Calculated properties

With PBEsol, we obtain for TaCo intermetallic (space group #221) (remark: not the ground state; doubtful) a net magnetisation per formula unit of 1.32 Bohr magnetons. With PBEsol+SOC, we obtain for Zr₃FeRh₂ intermetallic (space group #123) a net magnetisation per formula unit of 0.69 Bohr magnetons. Calculations on Sn₅Sb₄Te₃ (space group #156) with rev-vdW-DF2 yield a net magnetisation per formula unit of 0.00 Bohr magnetons. With r2SCAN+rVV10, we obtain for the silver mercury gallium telluride AgHg₂GaTe₄ (space group #7) a net magnetisation per formula unit of 0.00 Bohr magnetons. With r2SCAN, we obtain for TiGe (space group Pnma) a net magnetisation per formula unit of 0.00 Bohr magnetons. Calculations on the cobalt gallium nitride Co₂GaN₃ (space group #44) with r2SCAN yield a net magnetisation per formula unit of 0.00 Bohr magnetons. With PBE, we obtain for VPd₂Pb intermetallic (space group #225) (remark: not the ground state; doubtful) a net magnetisation per formula unit of 2.40 Bohr magnetons. Calculations on the barium niobium oxide BaNbO₃ (space group #166) with r2SCAN+rVV10 (remark: the magnetic order is undecided) yield a net magnetisation per formula unit of 0.00 Bohr magnetons. With r2SCAN+rVV10, we obtain for Li3La3In8 (space group Immm) a net magnetisation per formula unit of 0.00 Bohr magnetons. With r2SCAN+rVV10, we obtain for PuRbSiS₄ (space group #2) a net magnetisation per formula unit of 5.00 Bohr magnetons. With PBE, we obtain for bilayer nickelate Ni₂La₃O₆ a net magnetisation per formula unit of 0.96 Bohr magnetons. Calculations on the silver nickel rhodium chloride AgNiRhCl₆ (space group #162) with PBEsol+SOC (remark: another spin order may be lower) yield a net magnetisation per formula unit of 2.00 Bohr magnetons.